Computed values

r2SCAN meta-GGA predicts that Gd3GaN (space group Pm-3m) has a μ_Gd of 7.00 μB, a μ_Ga of -0.22 μB and a μ_N of -0.15 μB. r2SCAN meta-GGA predicts that MgFe2Rh3 (space group P4/mmm) has a μ_Mg of -0.04 μB and a μ_Fe of 3.47 μB. r2SCAN meta-GGA predicts that MnFe6Co2 (space group C2/m) has a μ_Mn of 3.31 μB and a μ_Co of 1.96 μB. r2SCAN meta-GGA predicts that La6NiSn2 (space group P-62m) has a μ_Ni of 0.12 μB and a μ_Sn of -0.05 μB. r2SCAN meta-GGA gives La3ScMg2 (space group P4/mmm) a μ_Sc of 0.10 μB. r²SCAN+rVV10 predicts that Rb2IrBr2Cl4 (space group I4/mmm) has a μ_Ir of 0.50 μB, a μ_Br of 0.07 μB and a μ_Cl of 0.03 μB. r2SCAN meta-GGA predicts that KHgZnF6 (space group P-31c) has a μ_Hg of 0.24 μB, a μ_Zn of 0.08 μB and a μ_F of 0.12 μB. r²SCAN+U predicts that Ra6NpO8 (space group Fm-3m) has a μ_Np of 2.65 μB. r2SCAN meta-GGA predicts that Eu2W3O12 (space group C2/c) has a μ_Eu of 5.95 μB. r2SCAN meta-GGA predicts that V4WRu3 (space group Pmmm) has a μ_W of -0.15 μB. r2SCAN meta-GGA predicts that SrEuNb4O12 (space group Amm2) has a μ_Eu of 6.55 μB. r2SCAN meta-GGA gives TaNbVRh (space group P4mm) a μ_Ta of -0.05 μB, a μ_Nb of -0.06 μB and a μ_V of 0.43 μB. r²SCAN+U+rVV10 gives Ag2PbMnBr8 (space group P2/m) a μ_Ag of -0.22 μB and a μ_Mn of 4.48 μB. r2SCAN meta-GGA gives Na3CaPu2S6 (space group C2/m) a μ_Pu of 4.39 μB. r2SCAN meta-GGA gives EuCrH5 (space group Pnma) a μ_Eu of 6.56 μB and a μ_Cr of -1.93 μB. r2SCAN meta-GGA gives PuH2CP2O6 (space group C2/m) a μ_Pu of 3.62 μB. r2SCAN meta-GGA gives K3Ac2CdO6 (space group C2/m) a μ_Ac of 0.03 μB. r²SCAN+U predicts that Bi2MnF12 (space group P1) has a μ_Mn of 2.44 μB. r2SCAN meta-GGA predicts that VCo2Pt6 (space group C2/m) has a μ_V of -1.37 μB and a μ_Co of 2.11 μB. r²SCAN+U predicts that K2CuMnCl6 (space group I4/mmm) has a μ_Cu of -0.48 μB and a μ_Mn of 4.29 μB. r2SCAN meta-GGA gives RbGd(SO4)2·H2O (space group P21/c) a μ_Gd of 6.88 μB. r2SCAN meta-GGA gives ordered Hf0.25Zr0.75Nb2 (space group R3m) a μ_Hf of 0.15 μB. r2SCAN meta-GGA predicts that Ca4GaBi (space group C2/c) has a μ_Ga of 0.03 μB and a μ_Bi of 0.03 μB. r2SCAN meta-GGA gives MnFe14Co (space group Cmmm) a μ_Mn of 3.37 μB and a μ_Co of 1.95 μB.